DFT results

Y5Sc4Mg (P2/m) | r2SCAN | electrons per atom (filled shells, Y 4d): 2.3 | band centre from the Fermi level (filled shells, Y 4d): -1.04 eV | electrons per atom (filled shells, Sc 3d): 1.7 | band centre from the Fermi level (filled shells, Sc 3d): -0.85 eV
MgGeO3 (P2_1/m), at 300 K | r2SCAN+rVV10 | median speed (heat carriers along the best direction): 3.5 km/s | median lifetime (heat carriers along the best direction): 7.1 ps
PdSbAs2 (C2/m) | r2SCAN | reflectance (450 nm): 61 % | reflectance (550 nm): 57 % | reflectance (633 nm): 58 % | reflectance (650 nm): 58 %
MgO (Fm-3m), Li on Mg's site next to a vacancy of Mg | PBE0 | binding energy (positive if they attract) (Li_Mg(0) + v_Mg(0) → Li_Mg–v_Mg(0)): 1.25 eV | binding energy (positive if they attract) (Li_Mg(-1) + v_Mg(0) → Li_Mg–v_Mg(-1)): 0.35 eV | binding energy (positive if they attract) (Li_Mg(-1) + v_Mg(-1) → Li_Mg–v_Mg(-2)): -0.24 eV | binding energy (positive if they attract) (Li_Mg(-1) + v_Mg(-2) → Li_Mg–v_Mg(-3)): -0.92 eV
LiTl2PaS4 (P2/m) | r2SCAN | r2SCAN gap without the coupling: 1.17 eV
AlNOF4 (Cmcm) | r2SCAN+rVV10 | density: 2.64 g/cm³ | energy above competing phases: 20 meV/atom | cohesive energy: 4.58 eV/atom
I-42d MgGeP2(110) on P42/mnm SnO2(110) | r2SCAN+rVV10 with HSE06 band edges | valence offset (film less substrate): 2.23 eV | conduction offset (film less substrate): 1.46 eV
La3Rh3Sn (Cmcm) | r2SCAN | field gradient Vzz (Sn): 5.32 ×10²¹ V/m² | field gradient's asymmetry (Sn): 0.01